Calculated properties

Ba₂OsAlO₆ (Fm-3m) by r2SCAN meta-GGA (remark: not the ground state) => unit cell volume (Z = 4) 495.7 Å³